Simulation summary

When platinum silicide (PtSi) in P4/nmm, No. 129 is calculated with PBEsol, the entropy at 298.15 K is 61.04 J/(mol K).

When Zr3LaBa4O12 in Im-3m, No. 229 is calculated with r2SCAN, the energy above hull is 102 meV/atom, the cohesive energy is 6.52 eV/atom, the states at Fermi level is 0.23 per eV per atom, the unenhanced Sommerfeld coefficient is 10.6 mJ/(mol K²) and the density is 6.00 g/cm³.